DFT results

* triclinic Rb₄In₂S₅ [P1̄, No. 2], nitrogen-on-sulfur substitution (site 3 of 5), with 10% nitrogen: DFT-r2SCAN net spin magnetisation per cell 1 μ_B, largest on-site spin moment 0.782 μ_B
* monoclinic W₅Mo₇ [C2/m, No. 12], manganese-on-tungsten substitution (next to 6 Mo and 2 W), sublattice concentration 1/15: r²SCAN+rVV10 (remark: doubtful) net spin magnetisation per cell 2.864 μ_B
* chalcopyrite CuGaS₂, palladium-on-copper substitution, sublattice concentration 1/8: DFT-HSE06 net spin magnetisation per cell 1 μ_B, largest on-site spin moment 0.500 μ_B
* trigonal Cs₂IrPdO₆ [P3̄m1, No. 164], neutral native cesium interstitial, 30 atoms per supercell: HLE17 (remark: not the ground state) net spin magnetisation per cell 8 μ_B, largest on-site spin moment 1.359 μ_B
* monoclinic CaWO₄ [C2/c, No. 15], hafnium-on-calcium substitution, sublattice concentration 1/4: DFT-PBEsol (remark: doubtful: it relaxed to a cell whose proportions differ from the given one's by over 8%) net spin magnetisation per cell 0.889 μ_B, largest on-site spin moment 0.390 μ_B
* In4Ga2AlP7 [Cm], neutral Al-on-P antisite (site 3 of 7), 42-atom cell: DFT-r2SCAN (remark: doubtful: the moment doesn't fit the electron count, so bands are partly filled on this k-mesh) net spin magnetisation per cell 1.005 μ_B, largest on-site spin moment 0.136 μ_B
* wurtzite MgTe [P63mc], Mo substituting for Mg, 1 in 24: DFT-r2SCAN net spin magnetisation per cell 4 μ_B, largest on-site spin moment 3.055 μ_B
* cubic La₂Hf₃O₉ [I23, No. 197], indium-on-hafnium substitution, sublattice concentration 1/6: DFT-PBEsol net spin magnetisation per cell 1 μ_B, largest on-site spin moment 0.202 μ_B
* trigonal InMnVF₆ [P312, No. 149], neutral oxygen at an interstitial site, 27 atoms per supercell: r²SCAN+rVV10 net spin magnetisation per cell 19 μ_B, largest on-site spin moment 4.390 μ_B
* monoclinic Sn₃PtS₇Se [Cm, No. 8], antimony-on-tin substitution (next to 6 S), sublattice concentration 1/6: DFT-r2SCAN (remark: doubtful: the moment doesn't fit the electron count, so bands are partly filled on this k-mesh) net spin magnetisation per cell 0.556 μ_B, largest on-site spin moment 0.078 μ_B
* TiCo4Au [F-43m], Cu substituting for Au, 1 in 4: DFT-PBEsol (remark: doubtful: two programs disagree under PBEsol) net spin magnetisation per cell 17.35 μ_B
* rhombohedral Ac₂GeI₂ [R3̄m, No. 166], arsenic-on-germanium substitution, sublattice concentration 1/7: PBE0 net spin magnetisation per cell 1 μ_B, largest on-site spin moment 0.035 μ_B
* monoclinic RbVOBr₄ [C2, No. 5], neutral oxygen-site vacancy, 28 atoms per supercell: LDA+U net spin magnetisation per cell 1.999 μ_B, largest on-site spin moment 1.171 μ_B
* CuBS2 [I-42d], Co substituting for Cu, 1 in 8: DFT (LDA) net spin magnetisation per cell 1.999 μ_B, largest on-site spin moment 1.517 μ_B
* cubic Na₂LiRhH₆ [Fm3̄m, No. 225], lead-on-lithium substitution, sublattice concentration 1/4: DFT-r2SCAN (remark: doubtful: the moment doesn't fit the electron count, so bands are partly filled on this k-mesh) net spin magnetisation per cell 0.852 μ_B, largest on-site spin moment 0.200 μ_B
* wurtzite ZnTe [P63mc], Ta substituting for Zn, 1 in 18: DFT-HSE06 net spin magnetisation per cell 3 μ_B, largest on-site spin moment 1.689 μ_B
* InGa6P3Sb4 [Cm], neutral P-on-Ga antisite (site 3 of 6), 42-atom cell: DFT-r2SCAN (remark: doubtful: the moment doesn't fit the electron count, so bands are partly filled on this k-mesh) net spin magnetisation per cell 0.664 μ_B, largest on-site spin moment 0.084 μ_B
* trigonal Mg₂SiO₄ [P3̄m1, No. 164], copper-on-silicon substitution, sublattice concentration 1/6: vdW-DF net spin magnetisation per cell 3 μ_B, largest on-site spin moment 0.957 μ_B
* Sr2PbSnO6 [P21/c], neutral Sn vacancy, 40-atom cell: DFT (LDA) net spin magnetisation per cell 3.999 μ_B, largest on-site spin moment 0.529 μ_B
* monoclinic Ba₂Mn₂As₂O [C2/m, No. 12], fluorine-on-oxygen substitution, sublattice concentration 1/4: r²SCAN+rVV10 (remark: doubtful) net spin magnetisation per cell 0.001 μ_B, largest on-site spin moment 3.998 μ_B
* monoclinic CaCr₂O₆ [C2/m, No. 12], scandium-on-calcium substitution, sublattice concentration 1/4: mTASK net spin magnetisation per cell 9 μ_B, largest on-site spin moment 1.616 μ_B
* rhombohedral Rb₃BiF₆ [R3, No. 146], neutral rubidium-site vacancy (site 1 of 3), 30 atoms per supercell: r²SCAN+rVV10 net spin magnetisation per cell 1 μ_B, largest on-site spin moment 0.182 μ_B
* triclinic La₂W₂O₉ [P1̄, No. 2], strontium-on-lanthanum substitution (site 2 of 2), sublattice concentration 1/4: DFT-PBEsol net spin magnetisation per cell 1 μ_B, largest on-site spin moment 0.393 μ_B
* trigonal HgZn₂S₂Te [P3m1, No. 156], antimony-on-tellurium substitution (next to 4 Zn), sublattice concentration 1/8: DFT-PBEsol (remark: doubtful) net spin magnetisation per cell 0.333 μ_B, largest on-site spin moment 0.070 μ_B
* cubic HfFeZn₄ [F4̄3m, No. 216], tantalum-on-hafnium substitution, sublattice concentration 1/4: r²SCAN+rVV10 (remark: doubtful: the moment doesn't fit the electron count, so bands are partly filled on this k-mesh) net spin magnetisation per cell 5.593 μ_B, largest on-site spin moment 2.571 μ_B
* La2Sn2O7 [Fd-3m], Re substituting for Sn, 1 in 8: DFT-r2SCAN net spin magnetisation per cell 3 μ_B
* trigonal Al₃B₃P₄As₂ [P3m1, No. 156], neutral arsenic-site vacancy (4-fold site), 48 atoms per supercell: DFT-PBEsol (remark: doubtful: the moment doesn't fit the electron count, so bands are partly filled on this k-mesh) net spin magnetisation per cell 0.556 μ_B, largest on-site spin moment 0.157 μ_B
* Sn3GeO8 [C222], neutral Sn vacancy (site 1 of 2), 36-atom cell: DFT (LDA) net spin magnetisation per cell 3.997 μ_B, largest on-site spin moment 0.578 μ_B
* SrTl2SnCl6 [R3], neutral Tl vacancy (site 2 of 2), 30-atom cell: DFT-PBEsol net spin magnetisation per cell 1 μ_B, largest on-site spin moment 0.274 μ_B
* tetragonal LaMnGe [P4/nmm, No. 129], neutral manganese-on-lanthanum antisite defect, 24 atoms per supercell: HSEsol net spin magnetisation per cell 34.36 μ_B, largest on-site spin moment 4.205 μ_B
* pyrochlore Lu₂Sn₂O₇, calcium-on-lutetium substitution, sublattice concentration 1/8: DFT-PBEsol (remark: doubtful: the moment doesn't fit the electron count, so bands are partly filled on this k-mesh) net spin magnetisation per cell 0.638 μ_B, largest on-site spin moment 0.035 μ_B
* NbCoTe2 [P3m1], neutral Co-on-Nb antisite, 36-atom cell: r²SCAN+rVV10 net spin magnetisation per cell 4 μ_B, largest on-site spin moment 2.112 μ_B